Simulation summary

parascandolaite (potassium trifluoromagnesate) by optB88-vdW -> cell parameter a 4.005 Å; vs experiment: a = 3.989 Å (cubic perovskite)
MoWS₂Se₂ in P3m1, #156, Sb(Se) (next to 3 W), 12.5% Sb doping by r2SCAN+D3(BJ) -> cell parameter a 3.239 Å, lattice constant c 12.79 Å, average bond length at the dopant site (3 nearest neighbors) 2.773 Å, lattice volume change on a per-atom basis 1.294 %
Zn4S3Se in P-4m2 by r2SCAN -> cell parameter a 3.861 Å, lattice constant c 10.91 Å, theoretical density 4.460 g/cm3, average nearest-neighbour interatomic distance 2.353 Å, shortest bond length from S to its first coordination sphere 2.342 Å, distance from sulfur to the furthest atom in its first coordination sphere 2.343 Å
Zn₂MgSe₃ in Cmc2₁, #36 by PBEsol -> cell parameter a 12.18 Å, b 7.030 Å, lattice constant c 6.617 Å, theoretical density 4.597 g/cm3, average nearest-neighbour interatomic distance 2.463 Å, mean Zn–neighbor distance (4 nearest neighbors) 2.443 Å
Na2BeGeSe3S in P1 by r2SCAN (remark: doubtful: two programs disagree under PBEsol) -> cell parameter a 6.295 Å, b 6.325 Å, lattice constant c 6.436 Å